First-principles data

| Compound | Symmetry | Theory | Result |
|---|---|---|---|
| PaMn$_{2}$Rb$_{3}$O$_{8}$ | C2, No. 5 | r2SCAN+U | per-atom electron population of the occupied Pa(5f) states 1.5; occupied Pa 5f band centre relative to the VBM -3.16 eV; per-atom electron population of the occupied O(2p) states 4.9; occupied O 2p band centre relative to the VBM -3.31 eV |
| NiNaCs$_{2}$Cl$_{6}$ | P-3m1, No. 164 | r2SCAN+U+rVV10 | per-atom electron population of the occupied Cs(5p) states 6.0; Cs 5p-band center vs. E$_{F}$ (occupied states) -6.16 eV; per-atom electron population of the occupied Ni(3d) states 8.2; Ni 3d-band center vs. E$_{F}$ (occupied states) -3.37 eV; per-atom electron population of the occupied Cl(3p) states 5.6; Cl 3p-band center vs. E$_{F}$ (occupied states) -1.55 eV |
| C$_{6}$H$_{8}$Cl$_{8}$N$_{4}$Pt | Pnnm, No. 58 | r2SCAN+rVV10 | per-atom electron population of the occupied H(1s) states 0.6; occupied H 1s band centre relative to the VBM -7.26 eV; per-atom electron population of the occupied Cl(3p) states 5.3; occupied Cl 3p band centre relative to the VBM -2.00 eV |
| BiPdSr | P-6m2, No. 187 | r2SCAN+rVV10 | per-atom electron population of the occupied Pd(4d) states 9.5; Pd 4d-band center vs. E$_{F}$ (occupied states) -2.57 eV; per-atom electron population of the occupied Bi(6s) states 1.8; Bi 6s-band center vs. E$_{F}$ (occupied states) -10.97 eV; per-atom electron population of the occupied Bi(6p) states 4.1; Bi 6p-band center vs. E$_{F}$ (occupied states) -2.39 eV |